Calculated properties

Ti7Fe17Si8 (space group Fm-3m) / DFT-r2SCAN / cell volume V: 1430 Å³ / number of formula units Z: 4
Sc2O2Se (space group #139) / PET-OMat-S (machine-learned potential) / cell volume V: 150.7 Å³ / number of formula units Z: 2